Compound; Symmetry; Case; Functional; Remark; Result
silicon (Si); -; Se–Au complex (Se_Si–Au_Si); DFT-r2SCAN; -; "transition level above valence band (+2/+1) -0.11 eV; transition level above valence band (+1/0) 0.34 eV; transition level above valence band (0/-1) 0.76 eV"
ordered MgSn₀.₅Si₀.₅As₂; I4̄; C on the As site; r2SCAN+rVV10 with HSE06 band edges; further charges may be stable; "transition level above valence band (0/-1) 0.18 eV; transition level below conduction band (0/-1) 1.71 eV"
zirconium silicate (ZrSiO₄); I4₁/amd; vacancy–P complex (V_Si–P_Si); DFT-HSE06; P_Si–v_Si can rearrange into a lower defect; "transition level above valence band (0/-3) 2.60 eV; transition level below conduction band (0/-3) 3.85 eV"
lanthanum arsenate (LaAsO₄); I4₁/a; Mg on the La site; DFT-HSE06; -; "transition level above valence band (+1/-1) 1.21 eV; transition level below conduction band (+1/-1) 5.07 eV"
Zr₃GeO₈; I4̄2m; F on the O site, on the 8i (0.21, 0.21, 0.41) site; DFT-HSE06; further charges may be stable; "transition level above valence band (+1/-1) 4.55 eV; transition level below conduction band (+1/-1) 1.17 eV"
LaHPo; P6̄m2; La vacancy; DFT-HSE06; further charges may be stable; "transition level above valence band (+2/+1) 0.12 eV; transition level below conduction band (+2/+1) 2.11 eV; transition level above valence band (+1/-1) 0.47 eV; transition level below conduction band (+1/-1) 1.76 eV; transition level above valence band (-1/-3) 1.77 eV; transition level below conduction band (-1/-3) 0.47 eV"
C₂H₁₀As₂N₂O₄; C2/c; Cl on the O site; DD-RSH-CAM; -; "transition level above valence band (+1/0) 3.13 eV; transition level below conduction band (+1/0) 3.49 eV; transition level above valence band (0/-1) 3.53 eV; transition level below conduction band (0/-1) 3.09 eV"
gallium nitride (GaN); -; interstitial H atom; DFT-HSE06; -; "transition level above valence band (+1/-1) 2.81 eV; transition level below conduction band (+1/-1) 0.39 eV"